Q: What does DFT-r2SCAN give for AlIn2Ag4Ba [R-3m] (remark: metallic, and in good metals electrons carry most of the heat)?
A: The B/G ratio is 3.67, the longitudinal acoustic velocity is 3.18 km s⁻¹, the transverse sound velocity is 1.42 km s⁻¹, the mean sound velocity vm is 1.61 km s⁻¹, the ΘD is 167 K and the theoretical minimum κL is 0.41 W/m-K.

Q: What does DFT-r2SCAN give for RhTiBaP2 [I-4m2] (remark: metallic, and in good metals electrons carry most of the heat)?
A: The B/G ratio is 2.26, the longitudinal acoustic velocity is 4.77 km s⁻¹, the transverse sound velocity is 2.52 km s⁻¹, the mean sound velocity vm is 2.82 km s⁻¹, the ΘD is 305 K and the theoretical minimum κL is 0.72 W/m-K.

Q: What does r²SCAN+rVV10 give for LuTlSe2 [R-3m]?
A: The B/G ratio is 1.68, the longitudinal acoustic velocity is 3.26 km s⁻¹, the transverse sound velocity is 1.88 km s⁻¹, the mean sound velocity vm is 2.09 km s⁻¹, the ΘD is 206 K and the theoretical minimum κL is 0.43 W/m-K.

Task: estimate the DFT-r2SCAN result for IrSrO4 [Pbcm].
Answer: B/G ratio 2.05, longitudinal acoustic velocity 5.38 km s⁻¹, transverse sound velocity 2.92 km s⁻¹, mean sound velocity vm 3.26 km s⁻¹, ΘD 418 K and theoretical minimum κL 1.2 W/m-K

Q: What does DFT-r2SCAN give for IrFe2Ge [F-43m] (remark: metallic, and in good metals electrons carry most of the heat)?
A: The B/G ratio is 3.86, the longitudinal acoustic velocity is 4.77 km s⁻¹, the transverse sound velocity is 2.09 km s⁻¹, the mean sound velocity vm is 2.36 km s⁻¹, the ΘD is 300 K and the theoretical minimum κL is 0.91 W/m-K.

Q: What does DFT-r2SCAN give for Cu2AsS3 [Cc] (remark: metallic, and in good metals electrons carry most of the heat)?
A: The B/G ratio is 3.39, the longitudinal acoustic velocity is 4.23 km s⁻¹, the transverse sound velocity is 1.95 km s⁻¹, the mean sound velocity vm is 2.19 km s⁻¹, the ΘD is 246 K and the theoretical minimum κL is 0.64 W/m-K.

Q: What does DFT-r2SCAN give for Co4NbYB4 [P4/mmm] (remark: metallic, and in good metals electrons carry most of the heat)?
A: The B/G ratio is 1.39, the longitudinal acoustic velocity is 7.35 km s⁻¹, the transverse sound velocity is 4.45 km s⁻¹, the mean sound velocity vm is 4.92 km s⁻¹, the ΘD is 666 K and the theoretical minimum κL is 1.9 W/m-K.

Task: estimate the DFT-r2SCAN result for Ti4WMn5 [P4/mmm] (remark: metallic, and in good metals electrons carry most of the heat).
Answer: B/G ratio 1.79, longitudinal acoustic velocity 5.78 km s⁻¹, transverse sound velocity 3.27 km s⁻¹, mean sound velocity vm 3.64 km s⁻¹, ΘD 456 K and theoretical minimum κL 1.2 W/m-K

Q: What does DFT-r2SCAN give for GaPtTi2 [P4/mmm] (remark: metallic, and in good metals electrons carry most of the heat)?
A: The B/G ratio is 2.92, the longitudinal acoustic velocity is 4.93 km s⁻¹, the transverse sound velocity is 2.39 km s⁻¹, the mean sound velocity vm is 2.69 km s⁻¹, the ΘD is 321 K and the theoretical minimum κL is 0.87 W/m-K.

Task: estimate the DFT-r2SCAN result for Sr2RhIr3Sn4 [P-4m2] (remark: metallic, and in good metals electrons carry most of the heat).
Answer: B/G ratio 3.51, longitudinal acoustic velocity 3.95 km s⁻¹, transverse sound velocity 1.79 km s⁻¹, mean sound velocity vm 2.02 km s⁻¹, ΘD 214 K and theoretical minimum κL 0.53 W/m-K

Task: estimate the DFT-r2SCAN result for CdCa2O2Cl2 [C2/m].
Answer: B/G ratio 2.37, longitudinal acoustic velocity 4.92 km s⁻¹, transverse sound velocity 2.56 km s⁻¹, mean sound velocity vm 2.86 km s⁻¹, ΘD 314 K and theoretical minimum κL 0.76 W/m-K

Task: estimate the r²SCAN+rVV10 result for tantalum pentafluoride [Pnma].
Answer: B/G ratio 2.42, longitudinal acoustic velocity 2.20 km s⁻¹, transverse sound velocity 1.14 km s⁻¹, mean sound velocity vm 1.27 km s⁻¹, ΘD 153 K and theoretical minimum κL 0.41 W/m-K